compound & space group & theory & remark & result & experiment \\
\hline
B6Co21Ta2 & Fm-3m, No. 225 & r2SCAN & - & mass per unit volume 9.69 g/cm3; energy relative to the most stable decomposition products 10 meV per atom; cohesive energy per atom 5.46 eV atom⁻¹; D(EF) 0.72 per eV per atom & - \\
amorphous Co84Zr16 & - & r2SCAN & a learned potential made the glass; some cells are partly ordered & dens. 8.43 g/cm3 & - \\
Ca2Cu4GeSb3 & P-4m2, No. 115 & r2SCAN & - & mass per unit volume 6.31 g/cm3 & - \\
O3Pb2 & P21/c, No. 14 & r2SCAN & - & mass per unit volume 9.80 g/cm3; energy relative to the most stable decomposition products 6 meV per atom; cohesive energy per atom 3.90 eV atom⁻¹ & density 9.95 g/cm³ (monoclinic) \\
SnGeO3 & R-3 & r2SCAN & - & mass per unit volume 5.15 g/cm3; energy relative to the most stable decomposition products 1 meV per atom; cohesive energy per atom 4.80 eV atom⁻¹ & - \\
LiTi3Pt2O & Fd-3m & r2SCAN & - & mass per unit volume 9.96 g/cm3; cohesive energy per atom 5.62 eV atom⁻¹; D(EF) 0.80 per eV per atom & - \\
Co2CuInMnSi & P4mm, No. 99 & r2SCAN & - & mass per unit volume 8.19 g/cm3; energy relative to the most stable decomposition products 172 meV per atom; cohesive energy per atom 4.12 eV atom⁻¹; D(EF) 0.27 per eV per atom & - \\
HgAuTe2 & R-3m & r2SCAN & - & mass per unit volume 10.37 g/cm3; energy relative to the most stable decomposition products 116 meV per atom; cohesive energy per atom 2.15 eV atom⁻¹; D(EF) 0.53 per eV per atom & - \\
BCr3S6 & Pnma, No. 62 & r2SCAN+rVV10 & - & mass per unit volume 3.67 g/cm3; cohesive energy per atom 4.50 eV atom⁻¹ & - \\
Ga2O6VZn & C2/c, No. 15 & r2SCAN+U & - & mass per unit volume 5.12 g/cm3 & - \\
AsMgPSi & Cc, No. 9 & r2SCAN & - & mass per unit volume 2.98 g/cm3; energy relative to the most stable decomposition products 2 meV per atom; cohesive energy per atom 3.63 eV atom⁻¹ & - \\
HgMg2Te3 & Cc, No. 9 & r2SCAN & - & mass per unit volume 5.10 g/cm3; energy relative to the most stable decomposition products 11 meV per atom; cohesive energy per atom 2.55 eV atom⁻¹ & - \\
amorphous Si95Sc5 oxynitride with 12% N & - & a learned potential & - & ρ_mass 2.392 g/cm3; atomic density 70.755 atoms/nm³; ⟨CN_cation⟩ 4.043 & - \\
B9Co71P20 glass & - & r2SCAN & a learned potential made the glass & mass density ρm 7.823 g/cm3; average atomic coordination 11.46; mean bond length 2.422 angstrom; formation energy per atom -0.135 eV atom⁻¹ & - \\
Eu3Au & Pnma & r2SCAN & - & mass per unit volume 7.89 g/cm3 & - \\
Hg2AsI2 & P-1 & r2SCAN+D3(BJ) & - & mass per unit volume 7.166 g/cm3; avg. NN distance rNN 2.602 angstrom; lattice parameter a 7.179 angstrom; unit-cell edge length b 7.499 angstrom; cell length c 7.593 angstrom; mean bond length between the As site and its 3 nearest neighbours 2.505 angstrom & - \\
CuAgIn2S4 & I-4 & PBEsol & - & mass per unit volume 4.937 g/cm3; avg. NN distance rNN 2.362 angstrom; lattice parameter a 5.615 angstrom; cell length c 11.29 angstrom; mean nearest-neighbour (NN) distance of copper for a coordination number of 4 2.285 angstrom; mean nearest-neighbour (NN) distance of silver for a coordination number of 4 2.498 angstrom & - \\
Ta0.9Pb0.1O2.35 glass & - & r2SCAN+rVV10 & a learned potential made the glass & dens. 7.52 g/cm3 & - \\
NiTi2NbN5 & C2/m & r2SCAN & - & mass per unit volume 5.38 g/cm3; energy relative to the most stable decomposition products 93 meV per atom; cohesive energy per atom 6.05 eV atom⁻¹; D(EF) 0.31 per eV per atom & - \\
CuN2O6 & Fdd2, No. 43 & r2SCAN+U+rVV10 & - & mass per unit volume 2.49 g/cm3; energy relative to the most stable decomposition products 32 meV per atom & - \\
CaLiP & P63/mmc & r2SCAN & - & mass per unit volume 2.244 g/cm3; avg. NN distance rNN 2.657 angstrom; lattice parameter a 4.245 angstrom; cell length c 7.397 angstrom; mean bond length between the Li site and its 3 nearest neighbours 2.451 angstrom & - \\
Au2ScInS4 & P2221 & HSE06 & - & mass per unit volume 5.716 g/cm3; avg. NN distance rNN 2.368 angstrom; lattice parameter a 5.829 angstrom; unit-cell edge length b 12.00 angstrom; cell length c 5.665 angstrom; mean bond length between the Au site and its 4 nearest neighbours 2.688 angstrom & - \\
cubic CdTe & - & r2SCAN+rVV10 & - & mass per unit volume 5.72 g/cm3; cohesive energy per atom 2.42 eV atom⁻¹ & density 5867 kg/m³ (sphalerite), cohesive energy 99 kcal/mol \\
HfN4Zn4 & P2/c, No. 13 & r2SCAN & - & mass per unit volume 7.61 g/cm3; energy relative to the most stable decomposition products 142 meV per atom; cohesive energy per atom 3.89 eV atom⁻¹ & - \\
LiFe6Ge6 & Immm & r2SCAN & - & mass per unit volume 7.30 g/cm3; cohesive energy per atom 4.16 eV atom⁻¹; D(EF) 0.357 per eV per atom & LiFe6Ge6 (hexagonal, P6/mmm): density 7.21 g/cm³ (directly measured, not X-ray density) \\
GePbSnTe3 & P3m1, No. 156 & r2SCAN+rVV10 & - & mass per unit volume 7.02 g/cm3; energy relative to the most stable decomposition products 29 meV per atom; cohesive energy per atom 3.28 eV atom⁻¹ & - \\
As2GaIn & P3m1, No. 156 & r2SCAN & - & mass per unit volume 5.420 g/cm3; avg. NN distance rNN 2.506 angstrom; lattice parameter a 4.151 angstrom; cell length c 6.866 angstrom; mean bond length between the As site and its 4 nearest neighbours 2.554 angstrom & - \\
Ge24S14Sb36Te26 glass & - & r2SCAN+rVV10 & a learned potential made the glass & mass density ρm 5.410 g/cm3; elastic modulus 28.372 GPa; average atomic coordination 2.910; mean bond length 2.692 angstrom; formation energy per atom 0.010 eV atom⁻¹ & - \\
Ge30S5.5Se49.5Si15 glass & - & a learned potential & - & ρ_mass 3.895 g/cm3; atomic density 35.088 atoms/nm³; average coordination number Z 2.897 & - \\
AlGaMg6 & P4/mmm, No. 123 & r2SCAN & - & mass per unit volume 2.482 g/cm3; avg. NN distance rNN 3.054 angstrom; lattice parameter a 4.328 angstrom; cell length c 8.663 angstrom; mean bond length between the Ga site and its 12 nearest neighbours 3.055 angstrom & - \\
NTlZr3 & Pm-3m, No. 221 & r2SCAN & - & mass per unit volume 8.90 g/cm3; energy relative to the most stable decomposition products 122 meV per atom; cohesive energy per atom 5.63 eV atom⁻¹; D(EF) 0.85 per eV per atom & - \\
Al10Co74Si5Zr11 glass & - & r2SCAN & a learned potential made the glass & mass density ρm 7.699 g/cm3; formation energy per atom -0.096 eV atom⁻¹ & - \\